DFT results

crystal & symmetry & case & theory & theoretical energy band gap [eV] \\
\hline
ordered Sn₀.₂₅Si₀.₇₅ & R3m & +0.8% equibiaxial strain in (0001) & r²SCAN & 0.41 \\